Calculated properties

* CrNi14Ir [Amm2]: DFT (r2SCAN) shortest Ni–Ni bond length 2.46 Å, minimum Cr–Ir interatomic distance 2.48 Å
* Ba4Hf3TiO12 (barium hafnium titanium oxide) [Amm2], calculated at 300 K: DFT (r2SCAN) 50% quantile of the κ_L-weighted phonon frequency distribution 88 1/cm, 90% quantile of the κ_L-weighted phonon frequency distribution 302 1/cm
* CdInF3 [C2/m]: r2SCAN+rVV10 monolayer thickness between outermost atomic centers 5.50 Å, centre-to-centre layer separation in the crystal 6.92 Å, shortest interlayer contact distance d_min 2.84 Å
* intermetallic Ti6WCo5 [Immm]: DFT (r2SCAN) bulk modulus 162 GPa
* intermetallic NbCrCo [Imma], under 6 GPa pressure: hybrid DFT (HSE06) V/N 13 Å³ per atom
* TiRe/SiGe(110): DFT (r2SCAN) interfacial energy 0.28 J/m2
* Nb2PdTe4 (niobium palladium telluride) [C2/m]: DFT (r2SCAN) θ_D^el 213.6 K
* C10H15N9Zn [P-1]: r2SCAN+rVV10 1s-projected electron count per H site in the occupied bands 0.7, hydrogen 1s band centre (filled states only, valence band top at zero) -5.67 eV
* Pd5B2/c-BN(001): r2SCAN with HSE06 band edges (remark: this method failed its lab check) Schottky barrier to the conduction band 2.92 eV, Schottky barrier to the valence band 2.86 eV
* BaSr4Au2O8 (barium strontium gold oxide) [I4/mmm], barium monovacancy (VBa): r2SCAN with HSE06 band edges (remark: further charges may be stable) (1−/2−) level relative to the valence band maximum 0.81 eV, (1−/2−) level's depth below the conduction band minimum 2.21 eV
* BiScO3 [C2/c]: DFT (r2SCAN) 2p-projected electron count per O site in the occupied bands 5.0, oxygen 2p band centre (filled states only, valence band top at zero) -2.07 eV
* Ag2BrCl3 [Pm], sheet, 3 layers thick: HSE06+D3(BJ) density of states N(E) averaged over approximately E_F ± 0.2 eV 0.684 states/eV per atom
* YSc3O6 (yttrium scandium oxide) [Ia-3]: DFT (r2SCAN) calculated Kane parameter E_p for the transition across the lowest direct bandgap 0.00 eV
* Sr4N2HI [R-3m], on the lattice of Ba4N2HI: PET-OMat-S (machine-learned potential) frequency of the lowest Γ-point optical mode (negative values denote imaginary frequencies) 20.31 1/cm
* zircon (ZrSiO4), complex of oxygen-site nitrogen and oxygen-site fluorine (NO–FO): hybrid DFT (HSE06) (remark: the host may rearrange around F_O–N_O(-2)) defect magnetic moment μ in the q = -2 state 0 μ_B
* Al3Au2Hf2IrZr [Amm2]: DFT (r2SCAN) bulk modulus 159 GPa
* C16H16ClNO2S2 [Pc]: r2SCAN+rVV10 electric field gradient V_zz at N -7.65 ×10²¹ V/m², η of the EFG at N 0.17, size of the N NMR quadrupolar coupling C_Q 3.78 MHz, maximum nitrogen nuclear quadrupole resonance (NQR) frequency 3.00 MHz, electric field gradient V_zz at Cl 35.2 ×10²¹ V/m², η of the EFG at Cl 0.14
* Sr2NiAuN [P4/mmm]: r2SCAN+SOC density of states N(E) averaged over approximately E_F ± 0.2 eV 0.490 states/eV per atom
* FrK2NbO4 [I-42m]: DFT-PBEsol V/N 22 Å³ per atom
* ZnCdSe (Zn content 18.75%)–Cd0.5625Mg0.4375S0.5625Se0.4375 heterointerface, pseudomorphic on InP(001): HSE06+SOC ΔE_c (Cd0.5625Mg0.4375S0.5625Se0.4375 relative to Zn0.1875Cd0.8125Se) 0.457 eV, ΔE_v (Zn0.1875Cd0.8125Se relative to Cd0.5625Mg0.4375S0.5625Se0.4375) 0.638 eV, calculated band gap of Zn0.1875Cd0.8125Se 1.46 eV, calculated band gap of Cd0.5625Mg0.4375S0.5625Se0.4375 2.55 eV
* BaSrCa2S4 (barium strontium calcium sulfide) [Imma]: r2SCAN+rVV10 E_above_hull 42 meV atom⁻¹, cohesive energy (E_coh) 5.05 eV per atom, D_calc 3.42 g cm⁻³
* intermetallic RuRh2IrGa4 [R-3m]: DFT (r2SCAN) shear modulus 97.6 GPa, Young's modulus 256 GPa, transverse contraction ratio 0.31, D_calc 11.9 g cm⁻³, inverse volume compressibility 226 GPa, universal anisotropy index A^U 0.02
* β-calcium orthosilicate [P21/c]: DFT (r2SCAN) implicit (volume expansion) part of the temperature derivative of the energy gap at 300 K -0.32 meV/K, ΔE_g from zero-point lattice expansion -69 meV, ΔE_g(300 K) from thermal expansion (incl. zero-point) -131 meV
* CaF2-type cobalt disilicide: DFT (r2SCAN) formation energy per atom -0.4 eV per atom; vs observed: formation enthalpy = -24.6 kcal/mol, or -0.356 eV/atom (298 K)